Computed values

With r2SCAN, we obtain for beta-Co2As2O7 (space group C2/m) a cell volume of 261.9 Å³ and a number of atoms in the cell of 22. Calculations on hexagonal Pt2Sb3 (space group #194) with SevenNet-0 (machine-learned potential) yield a cell volume V (10 atoms) of 228.7 Å³. With r2SCAN, we obtain for PtAl6Ge2 (space group P-62m) a cell volume V of 151.1 Å³, a number of formula units Z of 1 and a volume per atom of 16.79 Å³. Calculations on orthorhombic Ag7AuSn2Sb2 (space group #42) with PET-MAD-S 1.6 (machine-learned potential) yield a cell volume (48 atoms) of 1001 Å³ and a volume per atom of 20.86 Å³. With PET-OMat-S (machine-learned potential), we obtain for orthorhombic TaWMo (space group #42) a cell volume (12 atoms) of 199.7 Å³ and a volume per atom of 16.64 Å³. With PBEsol, we obtain for Hf6Sn2As (space group P-62m) a unit cell volume of 184.5 Å³, a number of formula units Z of 1 and a volume per atom of 20.50 Å³. Calculations on orthorhombic LaZr3 (space group #25) with r2SCAN+D3(BJ) yield a cell volume of 101.8 Å³, a number of formula units Z of 1 and a volume per atom of 25.45 Å³. Calculations on orthorhombic Er3Fe4Ge4 (space group #71) with r2SCAN yield a cell volume (22 atoms) of 379.7 Å³. Calculations on MnRhBe2 (space group Fm-3m) with r2SCAN yield a unit cell volume (16 atoms) of 168.8 Å³. With vdW-DF2, we obtain for orthorhombic sulfurous anhydride (space group #41) a cell volume V (12 atoms) of 207.3 Å³. With r2SCAN, we obtain for monoclinic Rb2YAcO4 (space group #10) a unit cell volume of 153.6 Å³ and a number of formula units Z of 1. With PBE+U, we obtain for rhombohedral Gd6CoPt7 (space group #148) a cell volume (hexagonal axes) of 891.2 Å³ and a number of formula units Z of 3. Calculations on rhombohedral Ni2Ag3 (space group #166) with PBEsol yield a unit cell volume (hexagonal axes, 15 atoms) of 212.6 Å³ and a volume per atom of 14.17 Å³. Calculations on trigonal ordered Sn0.125Si0.875C (space group #156) with SevenNet-l3i5 (machine-learned potential) yield a cell volume of 179.1 Å³, a number of atoms in the cell of 16 and a volume per atom of 11.20 Å³. Calculations on AgGaOS (space group P21/c) with GAM yield a unit cell volume (Z = 4) of 321.4 Å³ and a volume per atom of 20.09 Å³. With r2SCAN+rVV10, we obtain for orthorhombic C6H4N2S2 (space group #19) a volume of the unit cell of 670.3 Å³ and a number of formula units Z of 4. With r2SCAN, we obtain for cubic SrHg (space group #221) a unit cell volume of 62.78 Å³ and a number of atoms in the cell of 2. Calculations on rock-salt gallium mononitride (space group #225) with GFN1-xTB (tight binding) yield a conventional cell volume (8 atoms) of 88.74 Å³. With r2SCAN, we obtain for rhombohedral Mg2Ga3IrO8 (space group #166) a unit cell volume (hexagonal axes, Z = 3) of 447.3 Å³. With SevenNet-0+D3(BJ) (machine-learned potential), we obtain for orthorhombic ordered Si0.5Ge0.5O2 (space group #30) a volume of the unit cell (12 atoms) of 101.8 Å³. With r2SCAN, we obtain for tetragonal Ni9SiSb2 (space group #123) a conventional cell volume (Z = 1) of 142.2 Å³. With LDA, we obtain for tetragonal Cs2MoCl4Br2 (space group #139) a unit cell volume (Z = 2) of 502.2 Å³ and a volume per atom of 27.90 Å³. Calculations on tetragonal cuprous azide (space group #141) with r2SCAN+rVV10 yield a cell volume V (Z = 8) of 364.2 Å³. With PET-OMat-S (machine-learned potential), we obtain for Sn2SeTe (space group C2/m) a unit cell volume (16 atoms) of 483.3 Å³ and a volume per atom of 30.20 Å³. Calculations on LaB6 (space group Pm-3m) with B3LYP yield a unit-cell volume (Z = 1) of 72.24 Å³ and a volume per atom of 10.32 Å³. Calculations on rhombohedral Mn6NO (space group #148) with r2SCAN (remark: not the ground state; doubtful) yield a conventional cell volume (hexagonal axes, Z = 3) of 227.7 Å³. Calculations on L1₂-ordered Pt3Ag with r2SCAN yield a cell volume V of 62.67 Å³ and a number of atoms in the cell of 4. With r2SCAN, we obtain for rhombohedral Ba2GeIr3O12 (space group #166) a volume of the unit cell (hexagonal axes, 54 atoms) of 729.5 Å³ and a volume per atom of 13.51 Å³. Calculations on Cs2KInF4 (space group Cm) with SevenNet-0 (machine-learned potential) yield a cell volume of 420.4 Å³, a number of atoms in the cell of 16 and a volume per atom of 26.27 Å³. Calculations on InAl2 (space group Immm) with PET-MAD-S 1.6 (machine-learned potential) yield a cell volume of 115.7 Å³ and a number of atoms in the cell of 6. Calculations on hexagonal PaPt3 (space group #194) with r2SCAN yield a unit cell volume of 143.8 Å³, a number of formula units Z of 2 and a volume per atom of 17.98 Å³. With r2SCAN, we obtain for monoclinic Co5Ni3Al18 (space group #8) a cell volume of 706.7 Å³ and a number of formula units Z of 2.